Calculated properties

With r2SCAN, we obtain for triclinic Bi2O7Se (space group P1) a C45 of 6.0 GPa, a C46 of 0.0 GPa and a C56 of 0.0 GPa.
With r²SCAN+rVV10, we obtain for R3m InSe(0001) on F-43m BAs(111)B an interfacial work of separation of 0.234 J/m^2 and a minimum interfacial distance of 3.63 Å.
With r2SCAN, we obtain for rhombohedral Ga2InBP4 (space group R3m) a ΔEf of -0.2 eV atom⁻¹.
Calculations on hexagonal Zn3Cu2PtHf3 (space group P-62m) with r2SCAN yield a Cu–Zn nearest-neighbor distance of 2.52 Å, a Pt–Zn nearest-neighbor distance of 2.58 Å and a Hf–Cu nearest-neighbor distance of 2.75 Å.
With r2SCAN, we obtain for cubic Cr4GaAgS8 (space group F-43m) (at 600 K) a 50% quantile of the κL-weighted phonon frequency distribution for a 100 nm grain size of 60 cm⁻¹ and a 90% quantile of the κL-weighted phonon frequency distribution for a 100 nm grain size of 173 cm⁻¹.
With r²SCAN + spin-orbit coupling, we obtain for YAgSe2 (space group P-3m1) a valence-band spin splitting Δv of 0.00 meV, a spin-splitting parameter α of the valence band of 0.00 eV Å, an energy separation of the spin-split conduction bands of 0.00 meV and a linear spin-splitting coefficient of the conduction band of 0.00 eV Å.
Calculations on triclinic C18H38N4O8 (space group P-1) with r²SCAN+rVV10 yield an electron occupation of the 2p subshell per carbon atom of 2.8, an occupied C 2p band centre relative to the VBM of -4.58 eV, an electron occupation of the 1s subshell per hydrogen atom of 0.6, an occupied H 1s band centre relative to the VBM of -5.25 eV, an electron occupation of the 2p subshell per oxygen atom of 4.8 and an occupied O 2p band centre relative to the VBM of -2.75 eV.
Calculations on rhombohedral Ga4RhNi2La (space group R-3m) with r2SCAN (remark: metallic, and in good metals electrons carry most of the heat) yield a bulk/shear modulus ratio of 2.11, a speed of sound (longitudinal) of 4.78 km s⁻¹, a transverse acoustic velocity of 2.58 km s⁻¹, a mean acoustic wave velocity of 2.88 km s⁻¹, a Debye temperature TD of 335 K and an amorphous limit of the lattice thermal conductivity of 0.85 W/m-K.
Calculations on orthorhombic ScMnLa2Se5 (space group Cmc21) with r2SCAN yield a La 5d PDOS at EF (states/eV/La atom) of 0.50, a La 4f PDOS at EF (states/eV/La atom) of 0.23, a Mn 3d PDOS at EF (states/eV/Mn atom) of 0.77, a Sc 3d PDOS at EF (states/eV/Sc atom) of 1.54 and a Se 4p PDOS at EF (states/eV/Se atom) of 0.048.
With HSE06, we obtain for F(Se) in monoclinic Ge3SeS2 (space group P21/m) a (-/+) defect level above the top of the valence band of 0.66 eV and a (-/+) defect level below the bottom of the conduction band of 0.23 eV.
With r²SCAN+rVV10, we obtain for hexagonal C6H9N3S3 (space group P63/m) a mean C on-site force constant of 723 N/m, a mean H on-site force constant of 225 N/m, a mean N on-site force constant of 565 N/m and a mean S on-site force constant of 306 N/m.
Calculations on orthorhombic Al2Sr (space group Imma) with r2SCAN yield a bulk resistivity times mean free path along the axis where the product is largest of 84.0 ×10⁻¹⁶ Ω m².
Calculations on orthorhombic Rb3CsP2Br10 (space group Pmm2) (at 1 GPa) with r2SCAN (remark: doubtful) yield a CBM effective mass of 0.59 m_e.
With r2SCAN, we obtain for hexagonal Fe3Ge2 (space group P-6m2) a Fe–Ge nearest-neighbor distance of 2.31 Å and a first-neighbor distance r(Fe–Fe) of 2.41 Å.
With r²SCAN+rVV10, we obtain for RbOsOCl4 (space group C2/m) a calculated Eg of 0.4 eV.
Calculations on tetragonal CoRuLaAs2 (space group I-4m2) with LDA yield a calculated Eg of 0.0 eV.